First-principles data

RuCoSc$_4$ (P4/mmm, No. 123)
functional: r2SCAN
elastic constant (C11): 193 GPa
elastic constant (C12): 34.1 GPa
elastic constant (C13): 46.9 GPa
elastic constant (C33): 108 GPa
elastic constant (C44): 44.5 GPa
elastic constant (C66): 39.1 GPa

NbCr$_2$O$_8$ (C2/m, No. 12)
functional: r2SCAN+rVV10
exfoliation energy: 24.2 meV/Å²
exfoliation energy without the dispersion term: 9.49 meV/Å²

Ga$_2$Pt$_2$Sr (I4/mmm, No. 139)
functional: r2SCAN
reflectance (450 nm): 46 %
reflectance (550 nm): 61 %
reflectance (633 nm): 69 %
reflectance (650 nm): 70 %

Al$_3$AuLa$_4$ (P4/mmm, No. 123)
functional: r2SCAN
plasma frequency: 3.24 eV
rms Fermi velocity: 3.74 ×10⁵ m/s
resistivity times mean free path: 22.3 ×10⁻¹⁶ Ω m²
lowest plasma frequency: 3.16 eV
highest plasma frequency: 3.41 eV
resistivity times mean free path along best axis: 20.4 ×10⁻¹⁶ Ω m²

Cs4AsBr (No. 15)
functional: HSE06
calculated least direct gap: 0.48 eV
calculated band gap with spin-orbit coupling: 0.42 eV
calculated least direct gap with spin-orbit coupling: 0.46 eV

Hf2Ru6C (Fm-3m)
functional: LDA
density of states within about 0.4 eV of the Fermi level: 1.041 states/eV per atom

RbCsP$_2$F$_8$ (C2, No. 5)
functional: HSE06
calculated band gap: 5.95 eV

GaCa$_2$Sr (P4mm, No. 99)
functional: HSE06
remark: without LO-TO splitting
highest zone-center phonon frequency: 162 cm-1